Simulation summary

Crystal, Symmetry, Case, Method, Remark, Result
ordered Cd0.75Zn0.25S, P-43m, hydrogen at an interstitial site, r2SCAN with HSE06 band edges, -, transition level above valence band (+1/-1) 2.08 eV; transition level below conduction band (+1/-1) 0.26 eV
α-Si3N4, P31c, "arsenic at the nitrogen position, crystallographic site 6c, frac. coords. [0.0, 0.69, 0.04]", r2SCAN with HSE06 band edges, further charges may be stable, transition level above valence band (0/-2) 5.26 eV; transition level below conduction band (0/-2) 0.87 eV; transition level above valence band (-2/-3) 5.73 eV; transition level below conduction band (-2/-3) 0.41 eV; transition level above valence band (-3/-4) 5.81 eV; transition level below conduction band (-3/-4) 0.33 eV